Calculated properties

| Compound | Space group | Case | Theory | Remark | Result |
|---|---|---|---|---|---|
| Ga<sub>3</sub>La<sub>2</sub>MgZn<sub>4</sub> | P-4m2, tetragonal | - | r²SCAN | - | modulus of the magnesium nuclear quadrupole coupling e²Qq/h 5.61 MHz; max. NQR freq. (Mg) 1.68 MHz |
| AlInSb<sub>2</sub> | P-4m2, tetragonal | - | HSEsol | - | electronic dielectric constant 11.42; min ω<sub>opt</sub>(Γ) 55 cm⁻¹; highest zone-centre phonon wavenumber with the longitudinal-optical (LO) correction 329 cm⁻¹ |
| AlCa<sub>2</sub>Pt<sub>4</sub>Si<sub>3</sub> | P-4m2, tetragonal | - | r²SCAN | - | modulus of the aluminum nuclear quadrupole coupling e²Qq/h 4.07 MHz; max. NQR freq. (Al) 1.22 MHz |
| BaIn<sub>2</sub>O<sub>4</sub>(001) | P2<sub>1</sub>/c, monoclinic | outermost layer O, subsurface BaIn<sub>2</sub>O<sub>2</sub>, from the bulk band edges | HSE06 | - | conduction band minimum below the vacuum level 3.48 eV |
| InS(010) [Pnnm] contacted by Ag(110) [Fm-3m] | - | - | r²SCAN+rVV10 with HSE06 band edges | this method failed a lab check: a barrier's change between two metals on one substrate | Schottky barrier to the conduction band 0.906 eV; Schottky barrier to the valence band 0.982 eV |
| Ga<sub>8</sub>Ge<sub>15</sub>Sr<sub>4</sub>(12-32) | R3, rhombohedral | - | r²SCAN+rVV10 | perhaps lowered by a distortion | E<sub>surf</sub> 0.97 J/m^2 |
| MgK2ZnH5F | I4mm | - | PET-MAD-S 1.6 (machine-learned potential) | doubtful: the cell and its end members may not have kept one structure | formation energy referenced to the Fm-3m phases of MgK<sub>2</sub>ZnF<sub>6</sub> and MgK<sub>2</sub>ZnH<sub>6</sub> -10.65 meV atom⁻¹ |
| P63/mmc NiSb(10-10) on Pm-3m LaAlO3(110), fit 2 | - | - | r²SCAN+rVV10 | - | shortest distance across the interface 2.08 Å; interface dipole potential step ΔV 0.764 eV |
| La<sub>5</sub>Sb<sub>4</sub>Te | Immm, orthorhombic | - | r²SCAN+rVV10 | - | density 6.28 g/cm^3; ΔE vs. competing phases 3 meV atom⁻¹; cohesive energy E<sub>c</sub> 5.10 eV/atom; D(E<sub>F</sub>) 0.27 per eV per atom |
| CaAl2SiO4(OH)4 | I41/a | - | r²SCAN + SOC | - | r2SCAN band gap with spin-orbit coupling 5.56 eV |
| InRh<sub>4</sub>V<sub>4</sub>Zn<sub>3</sub> | I4mm, tetragonal | - | PET-MAD-S 1.6 (machine-learned potential) | doubtful: the cell is unstable against strain in DFT | incompressibility 127 GPa |
| BiIn<sub>2</sub>O<sub>8</sub>Ru | Cmmm, orthorhombic | - | r²SCAN | - | Pugh's ductility index (B/G) 2.51; speed of longitudinal sound waves 6.01 km s⁻¹; transverse sound velocity 3.06 km s⁻¹; average acoustic velocity 3.43 km s⁻¹; T<sub>D</sub> 439 K; minimal lattice thermal conductivity (k<sub>min</sub>) 1.2 W/m-K |
| Ru<sub>5</sub>V | Cmmm, orthorhombic | - | MACE-MPA-0 (machine-learned potential) | - | lowest zone-center optical phonon frequency (negative if imaginary) 112.0 cm⁻¹ |
| RhPtSe4 | P2/m, #10 | - | r²SCAN+rVV10 | - | layer thickness d (between outermost atomic centres) 2.75 Å; bulk layer spacing d 5.02 Å; distance of closest approach between atoms of different layers 3.23 Å |
| SrBi<sub>2</sub>Ta<sub>2</sub>O<sub>9</sub>(100) [Cmc2<sub>1</sub>]/MgGeP<sub>2</sub>(001) [I-42d] junction | - | - | r²SCAN+rVV10 | - | shortest distance across the interface 1.87 Å |
| N<sub>2</sub>S<sub>3</sub>Sm<sub>4</sub> | C2/m, monoclinic | electrons as charge carriers | r²SCAN + SOC | - | S (300 K, doping 1e+18 cm⁻³) -579 μV K⁻¹; S (300 K, doping 1e+19 cm⁻³) -381 μV K⁻¹; S (300 K, doping 1e+20 cm⁻³) -190 μV K⁻¹; S (300 K, doping 1e+21 cm⁻³) -31 μV K⁻¹ |
| AlBi3O6 | Cmc21, #36 | - | r²SCAN | - | mean Bader effective charge Q<sub>B</sub> of Bi 1.95 e; mean Bader effective charge Q<sub>B</sub> of Al 2.54 e; mean Bader effective charge Q<sub>B</sub> of O -1.40 e |
| Cu<sub>6</sub>GaNi | I4/mmm, tetragonal | - | r²SCAN | - | formation energy -0.08 eV/atom |
| AlPdZr | Pnma, orthorhombic | - | r²SCAN | - | mean Bader effective charge Q<sub>B</sub> of Zr 1.41 e; mean Bader effective charge Q<sub>B</sub> of Pd -2.27 e; mean Bader effective charge Q<sub>B</sub> of Al 0.86 e |
| Bi<sub>2</sub>Ca<sub>9</sub>Te<sub>6</sub>(10-1) | P2<sub>1</sub>/c, monoclinic | - | r²SCAN+rVV10 | - | E<sub>vac</sub> − E<sub>VBM</sub> 4.12 eV |
| Nb<sub>12</sub>Te<sub>16</sub>Tl | Cm, monoclinic | - | r²SCAN+rVV10 | - | theoretical bandgap 0.00 eV |
| Be2C | Fm-3m | - | strained cells' stresses (r²SCAN+rVV10) | - | P-wave modulus (AMSET input) 533 GPa |
| Al<sub>4</sub>LaNb | F-43m, cubic | - | HSE06 | - | incompressibility 100 GPa |
| GaLaPt<sub>2</sub>Si | P4/nmm, tetragonal | - | r²SCAN | - | Bader volume averaged over La sites 20.3 Å^3; Bader volume averaged over Pt sites 23.6 Å^3; Bader volume averaged over Ga sites 14.5 Å^3; Bader volume averaged over Si sites 12.2 Å^3 |